DFT results

DFT-r2SCAN run on orthorhombic YHfCo2Zn intermetallic in No. 44 finished: elastic constant (C11) = 177 GPa, elastic constant (C12) = 90.1 GPa, elastic constant (C13) = 92.1 GPa, elastic constant (C22) = 185 GPa, elastic constant (C23) = 67.3 GPa, elastic constant (C33) = 189 GPa
r2SCAN+rVV10 run on Td-tungsten ditelluride finished: elastic constant (C44) = 0.2 GPa, elastic constant (C55) = 19.0 GPa, elastic constant (C66) = 54.0 GPa
DFT-r2SCAN run on Ca3SeO6 in P21/c finished: elastic constant (C44) = 76.5 GPa, elastic constant (C55) = 64.8 GPa, elastic constant (C66) = 83.5 GPa, elastic constant (C15) = -0.6 GPa, elastic constant (C25) = -20.2 GPa, elastic constant (C35) = 24.7 GPa
r2SCAN+rVV10 and r2SCAN run on orthorhombic CuHgSI in No. 33 finished: elastic constant (C44) = 11.2 GPa, elastic constant (C55) = 11.5 GPa, elastic constant (C66) = 13.1 GPa
r2SCAN+rVV10 run on rhombohedral Bi2Sb2S3 in No. 166 finished: elastic constant (C11) = 94.4 GPa, elastic constant (C12) = 30.1 GPa, elastic constant (C13) = 25.6 GPa, elastic constant (C33) = 29.0 GPa, elastic constant (C44) = 23.0 GPa, elastic constant (C14) = 13.5 GPa
DFT-r2SCAN run on tetragonal palladium indium oxide Pd2InO4 in No. 88 finished: elastic constant (C16) = 22.9 GPa
r2SCAN+U run on orthorhombic magnesium indium molybdenum oxide MgInMoO4 in No. 74 finished: elastic constant (C44) = 63.4 GPa, elastic constant (C55) = 69.0 GPa, elastic constant (C66) = 47.3 GPa
DFT-r2SCAN run on orthorhombic terbium rhenium carbide Tb2ReC2 in No. 62 finished: elastic constant (C44) = 53.5 GPa, elastic constant (C55) = 91.2 GPa, elastic constant (C66) = 68.7 GPa
r2SCAN+rVV10 run on OsC6N4H8Cl4 in P-1 finished: elastic constant (C44) = 10.0 GPa, elastic constant (C55) = 13.2 GPa, elastic constant (C66) = 5.5 GPa, elastic constant (C14) = 2.3 GPa, elastic constant (C15) = -0.5 GPa, elastic constant (C16) = -1.9 GPa
r2SCAN+rVV10 run on monoclinic SrCuSbSe3 in No. 11 finished: elastic constant (C11) = 65.5 GPa, elastic constant (C12) = 35.2 GPa, elastic constant (C13) = 35.1 GPa, elastic constant (C22) = 106 GPa, elastic constant (C23) = 24.0 GPa, elastic constant (C33) = 85.0 GPa
DFT-r2SCAN run on triclinic Rb2W2O3(O2)4·3H2O in No. 2 finished: elastic constant (C44) = 13.1 GPa, elastic constant (C55) = 10.7 GPa, elastic constant (C66) = 9.1 GPa, elastic constant (C14) = 0.3 GPa, elastic constant (C15) = -1.7 GPa, elastic constant (C16) = -1.9 GPa
r2SCAN+rVV10 run on weissbergite (thallium antimony sulfide) finished: elastic constant (C44) = 12.1 GPa, elastic constant (C55) = 6.4 GPa, elastic constant (C66) = 8.3 GPa, elastic constant (C14) = 0.3 GPa, elastic constant (C15) = 0.4 GPa, elastic constant (C16) = -0.7 GPa